Compound  Space group  Theory  Result
intermetallic Sr2Pt4CuAl3  P-4m2  r²SCAN  avg. Bader vol. (Sr) 17.5 Å3; avg. Bader vol. (Pt) 30.4 Å3; avg. Bader vol. (Cu) 14.4 Å3; avg. Bader vol. (Al) 7.5 Å3
intermetallic SrNiAl4  Pmma  r²SCAN  avg. Bader vol. (Sr) 19.7 Å3; avg. Bader vol. (Ni) 31.0 Å3; avg. Bader vol. (Al) 15.9 Å3
PaMnFeP2 (protactinium manganese iron phosphide)  I-4m2  r²SCAN  avg. Bader vol. (Pa) 18.8 Å3; avg. Bader vol. (Mn) 10.4 Å3; avg. Bader vol. (Fe) 10.7 Å3; avg. Bader vol. (P) 15.0 Å3
MgRhOsO6 (magnesium rhodium osmium oxide)  P4_2nm  r²SCAN  avg. Bader vol. (Mg) 4.5 Å3; avg. Bader vol. (Rh) 11.1 Å3; avg. Bader vol. (Os) 9.8 Å3; avg. Bader vol. (O) 11.6 Å3
ErPS  Pnma  r²SCAN  avg. Bader vol. (Er) 14.2 Å3; avg. Bader vol. (P) 20.2 Å3; avg. Bader vol. (S) 23.5 Å3
LaAsO3  R3m  r²SCAN  avg. Bader vol. (La) 21.4 Å3; avg. Bader vol. (As) 21.5 Å3; avg. Bader vol. (O) 18.1 Å3
Mo2Se3S  P3m1  r²SCAN+rVV10  avg. Bader vol. (Mo) 13.4 Å3; avg. Bader vol. (Se) 23.6 Å3; avg. Bader vol. (S) 21.9 Å3
Ti5VSb2 (titanium vanadium antimonide)  P-4m2  r²SCAN  avg. Bader vol. (Ti) 13.4 Å3; avg. Bader vol. (V) 15.9 Å3; avg. Bader vol. (Sb) 27.8 Å3
intermetallic NbNi2Pt6  C2/m  r²SCAN  avg. Bader vol. (Nb) 11.2 Å3; avg. Bader vol. (Ni) 10.6 Å3; avg. Bader vol. (Pt) 16.4 Å3
C17H13BrO2Se  P-1  r²SCAN+rVV10  avg. Bader vol. (C) 10.7 Å3; avg. Bader vol. (H) 6.2 Å3; avg. Bader vol. (O) 16.7 Å3; avg. Bader vol. (Se) 18.2 Å3; avg. Bader vol. (Br) 33.3 Å3
HfSnSe4 (hafnium tin selenide)  C2/m  r²SCAN+rVV10  avg. Bader vol. (Hf) 13.2 Å3; avg. Bader vol. (Sn) 16.6 Å3; avg. Bader vol. (Se) 32.1 Å3
In2CrPuO8 (indium chromium plutonium oxide)  Cmmm  r²SCAN+U  avg. Bader vol. (In) 11.4 Å3; avg. Bader vol. (Cr) 7.1 Å3; avg. Bader vol. (Pu) 14.2 Å3; avg. Bader vol. (O) 13.0 Å3
Ca2ZnRhO5 (calcium zinc rhodium oxide)  Cmc2_1  r²SCAN  avg. Bader vol. (Ca) 11.2 Å3; avg. Bader vol. (Zn) 9.5 Å3; avg. Bader vol. (Rh) 11.3 Å3; avg. Bader vol. (O) 12.1 Å3
intermetallic La2Y3Sn4  P2_1/c  r²SCAN  avg. Bader vol. (La) 26.0 Å3; avg. Bader vol. (Y) 18.2 Å3; avg. Bader vol. (Sn) 41.2 Å3
intermetallic Li2AgSn2  I4_1/amd  r²SCAN  avg. Bader vol. (Li) 4.0 Å3; avg. Bader vol. (Ag) 27.7 Å3; avg. Bader vol. (Sn) 34.8 Å3
intermetallic Sc3Pt  Pnma  r²SCAN  avg. Bader vol. (Sc) 14.7 Å3; avg. Bader vol. (Pt) 39.2 Å3
Nd3NbO7  Pnma  r²SCAN  avg. Bader vol. (Nd) 16.7 Å3; avg. Bader vol. (Nb) 8.9 Å3; avg. Bader vol. (O) 14.4 Å3
intermetallic CaNi2In  Pmma  r²SCAN  avg. Bader vol. (Ca) 13.7 Å3; avg. Bader vol. (Ni) 14.9 Å3; avg. Bader vol. (In) 28.2 Å3
NbTlOCl4  Pbca  r²SCAN+rVV10  avg. Bader vol. (Tl) 30.8 Å3; avg. Bader vol. (Nb) 10.4 Å3; avg. Bader vol. (O) 14.8 Å3; avg. Bader vol. (Cl) 30.5 Å3
WNi6Sb (tungsten nickel antimonide)  Pmm2  r²SCAN  avg. Bader vol. (W) 13.9 Å3; avg. Bader vol. (Ni) 11.1 Å3; avg. Bader vol. (Sb) 15.7 Å3
FeScF6 (iron scandium fluoride)  Fm-3m  r²SCAN+U  avg. Bader vol. (Fe) 7.2 Å3; avg. Bader vol. (Sc) 8.2 Å3; avg. Bader vol. (F) 16.0 Å3
Co2AsP  Pmn21  r²SCAN  avg. Bader vol. (Co) 9.9 Å3; avg. Bader vol. (As) 15.1 Å3; avg. Bader vol. (P) 14.0 Å3
ZrNb2N (zirconium niobium nitride)  P4/nmm  r²SCAN  avg. Bader vol. (Zr) 12.7 Å3; avg. Bader vol. (Nb) 18.2 Å3; avg. Bader vol. (N) 12.3 Å3
CeKTeBr2  Cmcm  r²SCAN+rVV10  avg. Bader vol. (K) 21.6 Å3; avg. Bader vol. (Ce) 22.2 Å3; avg. Bader vol. (Te) 49.6 Å3; avg. Bader vol. (Br) 42.9 Å3